{"formula": "Se3 Zr1", "sg": "P21/m", "xc": "GFN1-xTB (tight binding)", "remark": "doubtful: it relaxed to a cell whose proportions differ from the given one's by over 8%", "volume of the conventional unit cell [Å³]": 175.8, "number of formula units Z": 2}
{"formula": "Cd1 Hg2 S1 Se2", "sg": "Cmc21", "xc": "r²SCAN", "volume of the conventional unit cell [Å³]": 674.5, "number of atoms in the cell": 24}
{"formula": "Al3 As1 In1 P3", "sg": "P3m1", "xc": "r²SCAN+D3(BJ)", "volume of the conventional unit cell [Å³]": 176.8, "number of atoms in the cell": 8}
{"formula": "Cs1 N2 Na1 Sn1", "sg": "P-4m2", "xc": "PET-OMat-S (machine-learned potential)", "volume of the conventional unit cell (5 atoms) [Å³]": 113.2}
{"formula": "Fe3 Mn1", "sg": "C2/m", "xc": "GGA-PBE", "volume of the conventional unit cell [Å³]": 82.75, "number of formula units Z": 2}
{"formula": "Bi1 Cu1 Te2", "sg": "P3m1", "xc": "LDA", "volume of the conventional unit cell [Å³]": 125.7, "number of atoms in the cell": 4}
{"formula": "Al1 Cd2 Ga1", "sg": "C2/m", "xc": "HSE", "volume of the conventional unit cell [Å³]": 161.0, "number of formula units Z": 2, "volume per atom [Å³]": 20.13}
{"formula": "NaLi2As", "sg": "P63mc", "xc": "r²SCAN+rVV10", "volume of the conventional unit cell (8 atoms) [Å³]": 150.2}
{"formula": "B4 Cr1 Er1", "sg": "Pbam", "xc": "GGA-PBE", "volume of the conventional unit cell [Å³]": 230.4, "number of atoms in the cell": 24, "volume per atom [Å³]": 9.600}
{"formula": "CsNaZnS2", "sg": "C2/c", "xc": "r²SCAN+rVV10", "volume of the conventional unit cell [Å³]": 515.2, "number of formula units Z": 4}
{"formula": "Al1 B1 N1 P1", "sg": "P3m1", "xc": "LDA", "volume of the conventional unit cell (4 atoms) [Å³]": 50.93}
{"formula": "Ba6 O8 Ti1", "sg": "Fm-3m", "xc": "SevenNet-l3i5+D3(BJ) (machine-learned potential)", "volume of the conventional unit cell (60 atoms) [Å³]": 1234}
{"formula": "In2 Ni2 Pd1", "sg": "P3m1", "xc": "GGA-PBEsol", "volume of the conventional unit cell (5 atoms) [Å³]": 80.62, "volume per atom [Å³]": 16.12}
{"formula": "Al1 Ba2 Cd1 Si2", "sg": "P-6m2", "xc": "r²SCAN", "volume of the conventional unit cell [Å³]": 174.4, "number of formula units Z": 1, "volume per atom [Å³]": 29.07}
{"formula": "Co6 Hf1 Si6 Zr2", "sg": "C2/m", "xc": "LDA", "volume of the conventional unit cell (Z = 2) [Å³]": 384.6}
{"formula": "Mo1 O7 W2", "sg": "P21/c", "xc": "r²SCAN+U+rVV10", "volume of the conventional unit cell [Å³]": 471.2, "number of formula units Z": 4}
{"formula": "BaAl2ZrO6", "sg": "R32", "xc": "GGA-PBEsol", "volume of the conventional unit cell (hexagonal axes, Z = 3) [Å³]": 322.3}
{"formula": "Pt5 W1", "sg": "P4/mmm", "xc": "GGA-PBEsol", "volume of the conventional unit cell [Å³]": 90.37, "number of atoms in the cell": 6}
{"formula": "Hf1 Na2 Pb1 Te4", "sg": "P2/m", "xc": "r²SCAN+rVV10", "volume of the conventional unit cell [Å³]": 245.7, "number of atoms in the cell": 8}
{"formula": "KMg4AsO3", "sg": "P-6m2", "xc": "SevenNet-0 (machine-learned potential)", "volume of the conventional unit cell [Å³]": 173.6, "number of formula units Z": 1}
{"formula": "FeSi-type RuSi", "sg": "P213", "xc": "GGA-PBEsol", "volume of the conventional unit cell [Å³]": 103.2, "number of atoms in the cell": 8}
{"formula": "Al3 Ru1 Sc2", "sg": "P63/mmc", "xc": "r²SCAN", "volume of the conventional unit cell [Å³]": 205.8, "number of atoms in the cell": 12, "volume per atom [Å³]": 17.15}
{"formula": "Cs2Cd2SnTe4", "sg": "C2/m", "xc": "GGA-PBEsol", "volume of the conventional unit cell [Å³]": 662.5, "number of formula units Z": 2, "volume per atom [Å³]": 36.81}
{"formula": "Mo2 N1 P1", "sg": "P-6m2", "xc": "r²SCAN", "volume of the conventional unit cell (4 atoms) [Å³]": 48.44, "volume per atom [Å³]": 12.11}
{"formula": "B3 Nb1 Ti1", "sg": "Cmcm", "xc": "r²SCAN", "volume of the conventional unit cell [Å³]": 194.0, "number of formula units Z": 4, "volume per atom [Å³]": 9.700}
{"formula": "Cd2 Hg1 Se1 Te2", "sg": "Imm2", "xc": "r²SCAN", "volume of the conventional unit cell (12 atoms) [Å³]": 398.9}
{"formula": "H1 Li3 S1", "sg": "P63/mmc", "xc": "GGA-PBE", "volume of the conventional unit cell (Z = 2) [Å³]": 139.1, "volume per atom [Å³]": 13.91}
{"formula": "Hg2Zn5S7", "sg": "R3m", "xc": "r²SCAN+rVV10", "volume of the conventional unit cell (hexagonal axes, 42 atoms) [Å³]": 881.0, "volume per atom [Å³]": 20.98}
{"formula": "Sc5YN6", "sg": "P4/mmm", "xc": "vdW-DF-cx", "volume of the conventional unit cell [Å³]": 142.3, "number of atoms in the cell": 12}
{"formula": "Al1 In1 Sb2", "sg": "R3m", "xc": "MACE-MPA-0 (machine-learned potential)", "volume of the conventional unit cell (hexagonal axes, 12 atoms) [Å³]": 394.6}
{"formula": "Mo1 O7 Se1 Zn2", "sg": "P21", "xc": "revPBE+D3", "remark": "D3 may have made this false", "volume of the conventional unit cell [Å³]": 308.9, "number of formula units Z": 2}
{"formula": "Hf2TaSe6", "sg": "R-3", "xc": "r²SCAN+rVV10", "volume of the conventional unit cell (hexagonal axes) [Å³]": 647.3, "number of atoms in the cell": 27, "volume per atom [Å³]": 23.98}